Simulation summary

Formula; Space group; System; Theory; Remark; Result
inverse Heusler Fe₂CoSi; -; +1% equibiaxial strain in (001); PBEsol+DMFT; -; "highest long-lived on-site d-electron moment in the paramagnetic (PM) phase 2.403 μ_B; maximum equal-time d-shell moment 2.648 μ_B"
PdNiCuSn; Pmmm; -; DFT (LDA); -; "density of electronic states g(E) within roughly 0.2 eV on either side of the Fermi level 0.414 states/eV per atom; mean Fermi speed 6.062 10⁵ m/s"
RhAsTe; P2₁3, No. 198; at a temperature of 600 K; DFT (r2SCAN); -; "50% thermal conductivity accumulation frequency 71 cm-1; 90% thermal conductivity accumulation frequency 160 cm-1"
B-Ta₂O₅; -; substitutional Na impurity at the Ta site, at the defect's most favorable μ limit; r2SCAN with HSE06 band edges; -; "defect formation energy of the 0 charge state for E_F at the valence band edge 6.71 eV; defect formation energy of the -1 charge state for E_F at the valence band edge 8.40 eV; defect formation energy of the -4 charge state for E_F at the valence band edge 13.57 eV"
Rb3TaPo2S2; Fmm2; -; r2SCAN+rVV10; -; formation energy from the elements -1.08 eV atom⁻¹
LaMgAl₃; I4mm, No. 107; spin-orbit: if heavy; linear response in r2SCAN; -; λ_e-ph 0.35
Rb₂VBr₆; Fm3̄m, No. 225; neutral He interstitial, 36 atoms/cell; HLE17; -; "density of electronic states g(E) within roughly 0.4 eV on either side of the Fermi level 0.414 states/eV per atom; spin polarization around the Fermi energy 76.88 %; total spin moment per cell 4 μ_B; highest spin magnetic moment among all atomic sites 1.498 μ_B"
ZnGeAsP; Cc, No. 9; substitutional Al impurity at the Ge site; r2SCAN with HSE06 band edges; -; "ε(0/-) − E_v 0.03 eV; E_c − ε(0/-) 1.58 eV"
Na₂WCl₆; P2₁/c, No. 14; -; hybrid DFT (HSE06); -; magnitude of the largest W magnetic moment within atomic spheres 1.22 μ_B
pyrite-type PdAs₂; -; -; DFT (r2SCAN); -; "ħΩ_p 2.0 eV; Fermi-surface rms of the electron group velocity 0.43 ×10⁶ m/s; spin-summed density of states at the Fermi energy 0.15 per eV per atom; EPC constant λ 0.10; electron-phonon coupling parameter for transport 0.10; phonon energy ħω where cumulative λ_tr(ω) reaches λ_tr/2 20 meV"
FeCoPt; I4mm; (110) surface, 9.5 Å film; HSEsol; -; vacuum work function 4.68 eV
Cu₂O; P2₁/m, No. 11; holes; r2SCAN+SOC; The undoped crystal's own electrons and holes change the coefficient by 10 μV/K or more up to 10²⁰ per cm³ at 300 K, up to 10²⁰ at 600 K and up to 10²¹ at 900 K, and the second set's often at heavier doping and lower temperature too. Those values, of which some even have their sign reversed, hang on the overlap, and on giving electrons and holes the same relaxation time. r2SCAN can close a real gap. HSE06 gives these bands a gap of 0.35 eV; "S (900 K, doping 1e+18 cm⁻³) -12 μV/K; S (900 K, doping 1e+19 cm⁻³) -9 μV/K; S (900 K, doping 1e+20 cm⁻³) 20 μV/K; S (900 K, doping 1e+21 cm⁻³) 99 μV/K"